CdInAlTe₄ in #82 (temperature: 900, carriers: electrons, doping: 19) was studied in AMSET, without screening, in r2SCAN with spin-orbit coupling, where its mobility of electrons at 900 K by AMSET equals 16 cm²/(V s), its Seebeck coefficient with 10¹⁹ electrons per cm³ at 900 K by AMSET equals -425 μV/K and its peak power factor with electrons at 900 K by AMSET equals 13.6 μW/(cm K²).
calcite-type indium borate was studied in AMSET without the carriers' screening of phonons (r2SCAN's bands fitted to HSE06's, with spin-orbit coupling), where its mobility of electrons at 900 K by AMSET equals 6 cm²/(V s), its peak power factor with electrons at 900 K by AMSET equals 2.3 μW/(cm K²), its Seebeck coefficient with 10¹⁹ electrons per cm³ at 900 K by AMSET equals -328 μV/K, its peak figure of merit with electrons at 900 K for an assumed lattice equals 0.17, its mobility of electrons at 900 K by AMSET along the second-best axis equals 7 cm²/(V s) and its rate at which polar phonons scatter electrons in the pure crystal at 900 K equals 554.4 per ps.
Within AMSET without the carriers' screening of phonons (r2SCAN's bands fitted to HSE06's, with spin-orbit coupling), PbSn₃Se₄ in #11 (temperature: 900, bands: hse06, carriers: electrons, doping: 19) is found to have a mobility of electrons at 900 K by AMSET of 34 cm²/(V s), a mobility of electrons at 900 K by AMSET along the second-best axis of 26 cm²/(V s), a share of polar phonons in the pure crystal's scattering of electrons at 900 K of 90 %, a rate at which polar phonons scatter electrons in the pure crystal at 900 K of 145.9 per ps, a mobility with 10¹⁹ electrons per cm³ at 900 K by AMSET of 33 cm²/(V s) and a conductivity with 10¹⁹ electrons per cm³ at 900 K by AMSET of 53 S/cm.
Within AMSET without the carriers' screening of phonons (r2SCAN's bands fitted to HSE06's, with spin-orbit coupling), BiSc₃S₆ in #11 is found to have a mobility of electrons at 900 K by AMSET of 1 cm²/(V s), a peak power factor with electrons at 900 K by AMSET of 1.0 μW/(cm K²), a Seebeck coefficient with 10¹⁹ electrons per cm³ at 900 K by AMSET of -479 μV/K, a peak figure of merit with electrons at 900 K for an assumed lattice of 0.09, a mobility of electrons at 900 K by AMSET along the second-best axis of 0.0 cm²/(V s) and a rate at which polar phonons scatter electrons in the pure crystal at 900 K of 699.9 per ps.